{"compound": "O6RuSrTe", "space_group": "P312, no. 149", "system": "temperature: 300 K", "method": "r2SCAN", "cubic forces at classical thermal displacements percent of harmonic": 15, "four phonon percent of heat carrying phonons scattering": 4, "tunnelling percent of conductivity": 5}
{"compound": "zincochromite (Cr2O4Zn)", "system": "temperature: 300 K", "method": "r2SCAN+U", "cubic forces at classical thermal displacements percent of harmonic": 15, "four phonon percent of heat carrying phonons scattering": 6, "tunnelling percent of conductivity": 1}
{"compound": "Al9BCaO18Zr", "space_group": "P6_3/m, no. 176", "system": "temperature: 600 K", "method": "r2SCAN", "cubic forces at classical thermal displacements percent of harmonic": 16, "four phonon percent of heat carrying phonons scattering": 8, "tunnelling percent of conductivity": 39}
{"compound": "LiO12P4Yb", "space_group": "C2/c, no. 15", "system": "temperature: 300 K", "method": "r2SCAN", "cubic forces at classical thermal displacements percent of harmonic": 13, "four phonon percent of heat carrying phonons scattering": 12, "tunnelling percent of conductivity": 17}
{"compound": "MnGaAlO4", "space_group": "Cmcm", "system": "at 300 K", "method": "r2SCAN+U", "cubic forces at classical thermal displacements percent of harmonic": 16, "four phonon percent of heat carrying phonons scattering": 6, "tunnelling percent of conductivity": 2}
{"compound": "BaCuP", "space_group": "P-6m2, no. 187", "system": "temperature: 600 K", "method": "r2SCAN", "cubic forces at classical thermal displacements percent of harmonic": 28, "four phonon percent of heat carrying phonons scattering": 11, "tunnelling percent of conductivity": 3}
{"compound": "K2LiMnO4", "space_group": "C2/m, no. 12", "system": "temperature: 300 K", "method": "r2SCAN+U", "cubic forces at classical thermal displacements percent of harmonic": 21, "four phonon percent of heat carrying phonons scattering": 27, "tunnelling percent of conductivity": 26}
{"compound": "LuScO3", "space_group": "P63cm", "system": "at 600 K", "method": "r2SCAN", "cubic forces at classical thermal displacements percent of harmonic": 21, "four phonon percent of heat carrying phonons scattering": 8, "tunnelling percent of conductivity": 17}
{"compound": "FeNiSb2Zr2", "space_group": "I-42d, no. 122", "system": "temperature: 600 K", "method": "r2SCAN", "cubic forces at classical thermal displacements percent of harmonic": 17, "four phonon percent of heat carrying phonons scattering": 7, "tunnelling percent of conductivity": 6}
{"compound": "BO3Rh", "space_group": "R-3c, no. 167", "system": "temperature: 600 K", "method": "r2SCAN", "cubic forces at classical thermal displacements percent of harmonic": 17, "four phonon percent of heat carrying phonons scattering": 7, "tunnelling percent of conductivity": 2}
{"compound": "BeHg3S4", "space_group": "I-42m, no. 121", "system": "temperature: 300 K", "method": "r2SCAN", "cubic forces at classical thermal displacements percent of harmonic": 24, "four phonon percent of heat carrying phonons scattering": 39, "tunnelling percent of conductivity": 31}
{"compound": "Sc2Se3", "space_group": "C2/m, no. 12", "system": "temperature: 600 K", "method": "r2SCAN", "cubic forces at classical thermal displacements percent of harmonic": 25, "four phonon percent of heat carrying phonons scattering": 8, "tunnelling percent of conductivity": 11}
{"compound": "BaO8P2Rh", "space_group": "C2/m, no. 12", "system": "temperature: 600 K", "method": "r2SCAN", "cubic forces at classical thermal displacements percent of harmonic": 20, "four phonon percent of heat carrying phonons scattering": 30, "tunnelling percent of conductivity": 31}
{"compound": "Cd4S3Te", "space_group": "R3m, no. 160", "system": "temperature: 300 K", "method": "r2SCAN+rVV10", "cubic forces at classical thermal displacements percent of harmonic": 24, "four phonon percent of heat carrying phonons scattering": 32, "tunnelling percent of conductivity": 3}
{"compound": "O2RbY", "space_group": "R-3m, no. 166", "system": "temperature: 600 K", "method": "r2SCAN", "cubic forces at classical thermal displacements percent of harmonic": 25, "four phonon percent of heat carrying phonons scattering": 20, "tunnelling percent of conductivity": 6}
{"compound": "H4La2S", "space_group": "R-3m, no. 166", "system": "temperature: 600 K", "method": "r2SCAN", "cubic forces at classical thermal displacements percent of harmonic": 24, "four phonon percent of heat carrying phonons scattering": 9, "tunnelling percent of conductivity": 4}